orthorhombic Ag3Al2La in Cmcm was studied in r2SCAN meta-GGA, where its product of resistivity and electron mean free path along the least favourable axis equals 24.4 ×10⁻¹⁶ Ω m².
Within r2SCAN meta-GGA, orthorhombic AlCa2Cu in Amm2 is found to have a product of resistivity and electron mean free path along the least favourable axis of 30.4 ×10⁻¹⁶ Ω m².
Within r2SCAN meta-GGA, tetragonal Al2AuCr in P4/mmm is found to have a product of resistivity and electron mean free path along the least favourable axis of 23.7 ×10⁻¹⁶ Ω m².
Zr4VZn3 in P4/mmm was studied in r2SCAN meta-GGA, where its product of resistivity and electron mean free path along the least favourable axis equals 73.2 ×10⁻¹⁶ Ω m².
monoclinic Ga7Mg2Zn2 in C2/m was studied in r2SCAN meta-GGA, where its product of resistivity and electron mean free path along the least favourable axis equals 16.1 ×10⁻¹⁶ Ω m².
Within r2SCAN meta-GGA, TaW7 in P4/mmm is found to have a product of resistivity and electron mean free path along the least favourable axis of 12.8 ×10⁻¹⁶ Ω m².
Within r2SCAN meta-GGA, monoclinic AlCuY4 in C2/c is found to have a product of resistivity and electron mean free path along the least favourable axis of 56.0 ×10⁻¹⁶ Ω m² and a degree of transport spin polarisation of 6 %.
orthorhombic As2La3Te in Immm was studied in r2SCAN+rVV10, where its product of resistivity and electron mean free path along the least favourable axis equals 29.2 ×10⁻¹⁶ Ω m².
tetragonal GaMn3Pd12 in P4/mmm was studied in r2SCAN meta-GGA, where its product of resistivity and electron mean free path along the least favourable axis equals 11.3 ×10⁻¹⁶ Ω m² and its degree of transport spin polarisation equals 19 %.
hexagonal AsHfPZr in P63mc was studied in r2SCAN meta-GGA, where its product of resistivity and electron mean free path along the least favourable axis equals 44.4 ×10⁻¹⁶ Ω m².
La2InBi4 in P-4m2 was studied in r2SCAN+rVV10, where its product of resistivity and electron mean free path along the least favourable axis equals 144 ×10⁻¹⁶ Ω m².
Within r2SCAN meta-GGA, monoclinic Ca8Ir2Pd in Cm is found to have a product of resistivity and electron mean free path along the least favourable axis of 36.5 ×10⁻¹⁶ Ω m².
Ca2La4Sb3N2 in I4/mmm was studied in r2SCAN+rVV10, where its product of resistivity and electron mean free path along the least favourable axis equals 711 ×10⁻¹⁶ Ω m².
tetragonal Ba2MgPt3Sn4 in P-4m2 was studied in r2SCAN meta-GGA, where its product of resistivity and electron mean free path along the least favourable axis equals 28.5 ×10⁻¹⁶ Ω m².
UAs2 in Pnma was studied in r2SCAN meta-GGA, where its product of resistivity and electron mean free path along the least favourable axis equals 85.3 ×10⁻¹⁶ Ω m² and its degree of transport spin polarisation equals 17 %.
orthorhombic Ba4Cu3Ga in Pmm2 was studied in r2SCAN meta-GGA, where its product of resistivity and electron mean free path along the least favourable axis equals 43.2 ×10⁻¹⁶ Ω m².